DFT-r2SCAN run on NiY2Zn [Amm2] finished: unscreened plasma energy of free electrons = 3.37 eV, least unscreened plasma energy over polarisations = 2.87 eV, lowest plasmon = 13.17 eV, plasmonic quality −ε1/ε2 at 633 nm = 0.35, sunlight absorbed by an opaque piece = 38 %, daylight through a 10 nm film = 30 %
DFT-r2SCAN run on YAG (Al5O12Y3) finished: electron Frohlich coupling = 2.92, electron polaron binding = 235 meV, electron polaron mass = 2.0 m_e, hole Frohlich coupling = 4.18, hole polaron binding = 344 meV, hole polaron mass = 7.1 m_e
optPBE-vdW run on CdSe3TeZn3 [P3m1] finished: elastic constant C44 = 15.44 GPa, Poisson's ratio (Hill average) = 0.325, longitudinal speed of sound in a polycrystal = 3.707 km/s, transverse speed of sound in a polycrystal = 1.889 km/s, elastic Debye temperature = 210.3 K
DFT-HSE06 run on RhSnTa [F-43m] finished: electronic permittivity = 17.0, refractive index = 4.13, birefringence = 0.000, reflectance below the gap = 0.372, electronic polarisability = 11.7 Å³ per formula unit
DFT-r2SCAN run on CrRh6Pt [P4/mmm] finished: magnetisation = 0.042 T, spin polarisation at Fermi level = 20 %
DFT-r2SCAN run on Au2NiSc [I-4m2] finished: field gradient Vzz (Sc) = 0.03 ×10²¹ V/m², field gradient Vzz (Ni) = -1.16 ×10²¹ V/m², field gradient's asymmetry (Ni) = 0.00, quadrupole coupling size (Ni) = 4.54 MHz, highest NQR line (Ni) = 2.27 MHz
DFT-r2SCAN run on CHfScSn [P63mc] finished: nearest neighbours (Hf–C) = 2.26 Å, nearest neighbours (Sc–C) = 2.31 Å, nearest neighbours (Hf–Sn) = 3.09 Å
DFT-r2SCAN run on Co4PdRh [F-43m] finished: mean Bader basin volume (Co) = 10.4 Å³, mean Bader basin volume (Rh) = 15.9 Å³, mean Bader basin volume (Pd) = 15.6 Å³
r2SCAN+U+rVV10 run on Br6CsMgTi [C2] finished: quadrupole coupling size (Mg) = 0.436 MHz, highest NQR line (Mg) = 0.116 MHz, field gradient Vzz (Ti) = 8.74 ×10²¹ V/m², field gradient's asymmetry (Ti) = 0.30, quadrupole coupling size (Ti) = 52.2 MHz, highest NQR line (Ti) = 11.1 MHz
r2SCAN+rVV10 run on F8O2SbTc [P21/c] finished: energy above hull = 0.0 meV/atom, cohesive energy = 4.06 eV/atom, density = 4.01 g/cm³, formation energy with spin-orbit coupling = -2.204 eV/atom
DFT-r2SCAN run on FeGa3Ta2 [P63/mmc] finished: states at the Fermi level = 0.29 per eV per atom
HSE06+BSE run on MgSnF6 [Fm-3m] finished: binding energy of the lowest direct exciton = 2.637 eV, energy of the lowest bright exciton = 5.582 eV, refractive index at 589 nm with excitons = 1.433
r2SCAN+rVV10 run on AcCsHfS4 [P21/m] finished: energy above hull = 106 meV/atom, cohesive energy = 5.36 eV/atom, density = 4.88 g/cm³, formation energy with spin-orbit coupling = -1.984 eV/atom
AM05 run on LiCuZnHfS4 [P222], +2% uniaxial strain along [010] finished: calculated smallest direct gap = 1.508 eV
DFT-PBEsol run on BaCaMg4Sb2Bi2 [Cm] (remark: doubtful) finished: mean electronic relative permittivity = 11.98, long-wavelength refractive index (mean over directions) = 3.462
r2SCAN+U+rVV10 run on Cl9Cs3InV2 [C2/m] finished: band centre from the valence band top (filled shells, V 3d) = -1.78 eV, electrons per atom (filled shells, Cl 3p) = 5.6, band centre from the valence band top (filled shells, Cl 3p) = -3.22 eV
HSE12 run on Ca2OsBiO6 [R-3] (remark: doubtful: the result may have an error that comes from the set-up or the analysis) finished: median energy of the optical transitions = 7.335 eV
DFT-r2SCAN run on LaOS [Cmce] finished: mean longitudinal polar phonon = 46 meV
r2SCAN+rVV10 run on Ag2CuPO4 [P-1] finished: formation energy = -1.28 eV/atom
DFT-r2SCAN run on FeNi5 [Cmmm] finished: mean on site force constant (Fe) = 165 N/m, mean on site force constant (Ni) = 164 N/m
PBEsol on HSE06 bands+SOC run on MgC2 [C2/m] finished: electron mobility at 300 K (mean over directions) = 78.70 cm²/(V s)
DFT-r2SCAN run on Y2Sc2Si2N [I4/mmm] finished: field gradient Vzz (Si) = -0.64 ×10²¹ V/m², field gradient's asymmetry (Si) = 0.00, field gradient Vzz (N) = 2.72 ×10²¹ V/m², field gradient's asymmetry (N) = 0.00, quadrupole coupling size (N) = 1.35 MHz, highest NQR line (N) = 1.01 MHz
DFT-r2SCAN run on a-Zr-B-La (19 at.% B and 14 at.% La, balance Zr) (remark: a learned potential made the glass) finished: harmonic heat capacity (500 K) = 0.291 J/(g K), harmonic heat capacity (600 K) = 0.294 J/(g K)
r2SCAN+U run on Sr3Ni2O6 [R-3c], at 600 K finished: frequency below which heat is carried in 100 nm grains (50%) = 74 cm-1, frequency below which heat is carried in 100 nm grains (90%) = 242 cm-1
r2SCAN+rVV10 run on C17H13CuN3O6 [C2] finished: mean Bader charge (N) = -1.12 e, mean Bader charge (H) = 0.19 e, mean Bader charge (Cu) = 1.21 e, mean Bader charge (C) = 0.38 e, mean Bader charge (O) = -1.15 e
r2SCAN with HSE06 band edges run on Ag2MgGeS4 [I-4], Ge vacancy, in the growth that favours it most finished: formation energy with Fermi level at valence band top (charge -4) = 10.87 eV
DFT-r2SCAN run on OS5SrTa2 [Cm] finished: lattice constant a = 6.270 Å, lattice constant b = 10.26 Å, lattice constant c = 6.288 Å, density = 5.161 g/cm³, mean distance to the nearest neighbour = 2.284 Å, β of the conventional cell = 94.99 °
DFT-r2SCAN run on B2 HfCo [Pm-3m] finished: interband ε2 (3 eV) = 19, interband ε2 (5 eV) = 11
r2SCAN+rVV10 run on IrSe4Sn [C2/m] finished: bulk modulus = 49 GPa
DFT-r2SCAN run on Cu4In9Sc11 [Cmmm] finished: field gradient Vzz (Cu) = 0.40 ×10²¹ V/m², field gradient's asymmetry (Cu) = 0.80, quadrupole coupling size (Cu) = 2.15 MHz, highest NQR line (Cu) = 1.18 MHz
AM05 run on AsLi3 [Fm-3m] finished: lowest optical phonon at the zone centre (negative if imaginary) = 206.8 cm⁻¹
the study of a defect (r2SCAN+rVV10, along one configuration coordinate) run on Mg2HgSe3 [Cc], Ag on Hg's site finished: width of the defect's emission band at half its height, at 300 K = 0.29 eV, defect's Huang-Rhys factor = 10.0